First-principles data

Q: What does PBEsol+DMFT give for TiGe (titanium germanide) in Immm, #71?
A: The Sommerfeld parameter γ is 4.266 mJ/(mol K²).

Task: estimate the PBEsol+DMFT result for RuAl2 in I4/mmm.
Answer: Sommerfeld parameter γ 0.660 mJ/(mol K²)

Q: What does PBEsol+DMFT give for intermetallic NiAg5 in Cmmm, #65?
A: The Sommerfeld parameter γ is 10.236 mJ/(mol K²).

Task: estimate the PBEsol+DMFT result for Pd4S in P-421c.
Answer: Sommerfeld parameter γ 6.330 mJ/(mol K²)